Task: estimate the r2SCAN result for Fe3 Si4 (space group C2/m, No. 12) (NSP calculation).
Answer: density of states within about 0.4 eV of the Fermi energy 0.803 states/eV per atom

Task: estimate the HSE06 result for Rh1 Ta1 Zr2 (space group Cmmm, No. 65).
Answer: density of states within about 0.4 eV of the Fermi energy 0.638 states/eV per atom

Q: What does rVV10 give for Nb1 Pt1 S8 Ta2 (space group Pmm2, No. 25)?
A: The density of states within about 0.4 eV of the Fermi energy is 0.567 states/eV per atom.

Task: estimate the r2SCAN+rVV10 result for the point defect V_N[0] (next to 3 Ti and 3 Zr) in N4 Ru1 Ti1 Zr2 (space group P21/m, No. 11) (32 atoms per supercell).
Answer: density of states within about 0.4 eV of the Fermi energy 0.301 states/eV per atom

Q: What does PBEsol give for the point defect Zn_Cd in NaCl-type CdSe (1/16 substitution)?
A: The density of states within about 0.4 eV of the Fermi energy is 0.318 states/eV per atom.

Q: What does vdW-DF3-opt2 give for a neutral Re-on-Si antisite (6-fold site) in TaReSi (space group P31m) (27-atom cell)?
A: The density of states within about 0.4 eV of the Fermi energy is 0.545 states/eV per atom.

Q: What does r2SCAN give for the point defect V_Co[0] in Co1 Fe3 Pd4 (space group C2/m, No. 12) (32 atoms per supercell)?
A: The density of states within about 0.4 eV of the Fermi energy is 0.598 states/eV per atom, the electron spin polarization in an energy window around E_F is -57.30 %, the total magnetic moment per cell is 49.95 μ_B and the largest atomic spin magnetic moment is 3.387 μ_B.

Task: estimate the WC result for ordered Ta0.5Nb0.5Cr2 (space group F-43m, No. 216).
Answer: density of states within about 0.4 eV of the Fermi energy 1.100 states/eV per atom

Q: What does r2SCAN give for Cd1 Pt2 Sc1 (space group Fmmm, No. 69)?
A: The density of states within about 0.4 eV of the Fermi energy is 0.340 states/eV per atom and the highest Gamma-point phonon wavenumber of the calculated cell is 270.6 1/cm.

Q: What does r2SCAN give for a neutral Sc vacancy (13-fold site) in Sc4NiIn3 (space group P4/mmm) (32-atom cell)?
A: The density of states within about 0.4 eV of the Fermi energy is 0.559 states/eV per atom, the electron spin polarization in an energy window around E_F is 20.42 % and the largest atomic spin magnetic moment is 0.501 μ_B.

Q: What does PBEsol give for Co8 Mn4 Si1 Sn3 (space group R-3m, No. 166)?
A: The density of states within about 0.4 eV of the Fermi energy is 0.424 states/eV per atom, the electron spin polarization in an energy window around E_F is 52.12 % and the largest atomic spin magnetic moment is 3.160 μ_B.

Task: estimate the r2SCAN result for the point defect As_Co[0] in As1 Co1 Ni1 (space group Pnma, No. 62) (24 atoms per supercell).
Answer: density of states within about 0.4 eV of the Fermi energy 0.634 states/eV per atom